Computed values

## Hf2CoZn (space group P4/mmm)
r²SCAN+SOC results
MAE per unit volume: 1.94 MJ/m³
MCA energy: 0.81 meV per magnetic atom